- monoclinic Ni2O2F [C2/m]: r²SCAN cell volume V (Z = 4) 208.4 Å³, volume per atom 10.42 Å³
- cristobalite-like GeSe2 [I-42d]: WC cell volume V 318.1 Å³, number of formula units Z 4, volume per atom 26.51 Å³
- tetragonal Ti6CrWFe4 [I4/mmm]: PET-OMat-S (machine-learned potential) cell volume V (Z = 2) 329.4 Å³
- monoclinic HfZrSeTe3 [Cm]: rVV10 cell volume V (12 atoms) 362.7 Å³
- monoclinic BiCl [C2/m]: r2SCAN+D3(BJ) cell volume V (Z = 8) 502.5 Å³
- triclinic Lu2CuPo2O6(SO4)2 [P-1]: r2SCAN+U cell volume V (21 atoms) 296.1 Å³
- rhombohedral BaPd12B6 [R-3m]: r²SCAN cell volume V (hexagonal axes, Z = 3) 789.4 Å³, volume per atom 13.85 Å³
- La4Ga3Sn [Pmm2]: r²SCAN cell volume V (8 atoms) 234.4 Å³
- Sr2CdGe2OS6 [P-421m]: vdW-DF-cx cell volume V 568.6 Å³, number of formula units Z 2
- Mo4Si2CN [P-3m1]: r2SCAN-L cell volume V 101.6 Å³, number of formula units Z 1
- Sr2OsO6 [P-3]: HSE06 cell volume V (Z = 1) 115.4 Å³, volume per atom 12.83 Å³
- trigonal CrMnTe2 [P-3m1]: GGA-PBEsol cell volume V (Z = 1) 83.86 Å³
- monoclinic Rb2DyTmSe4 [P2/m]: r2SCAN+rVV10 cell volume V 236.6 Å³, number of formula units Z 1
- orthorhombic CoFe [Cmmm]: MEAM (force field) cell volume V (Z = 2) 45.66 Å³
- orthorhombic GdRuGeSi [Immm]: PBE+U cell volume V (Z = 8) 603.2 Å³
- LiGdN2H2 [R-3m]: r2SCAN+rVV10 cell volume V (hexagonal axes) 175.0 Å³, number of formula units Z 3
- cubic Cr [Im-3m]: vdW-DF3-opt2 cell volume V 22.61 Å³, number of atoms in the cell 2
- rhombohedral AlFeB2O6 [R-3]: HSE06 (remark: not the ground state) cell volume V (hexagonal axes, Z = 3) 252.9 Å³
- Ti3AlC [Pm-3m]: GGA-PBEsol cell volume V 71.02 Å³, number of formula units Z 1, volume per atom 14.20 Å³
- tetragonal HfTiGe2 [P4/mmm]: r²SCAN cell volume V 74.93 Å³, number of atoms in the cell 4, volume per atom 18.73 Å³
- monoclinic TcRhGeAs [P21/m]: GGA-PBEsol cell volume V 119.4 Å³, number of formula units Z 2
- monoclinic CsNaMgO2 [C2/c]: GGA-PBEsol cell volume V (20 atoms) 333.5 Å³
- monoclinic Sn3Si5 [Pm]: r²SCAN cell volume V (8 atoms) 201.1 Å³
- tetragonal CrPt4AuP [P4/mmm]: GGA-PBEsol cell volume V 105.9 Å³, number of atoms in the cell 7